Calculations on KSiHS [P21/m] with PBEsol, harmonic yield a ratio of the lowest phonon gap's upper edge to its lower (1 if there is no gap) by PBEsol of 1.43, a zero-point energy by PBEsol of 78.7 meV per atom and a vibrational entropy at 298 K by PBEsol of 106.0 J/(mol K).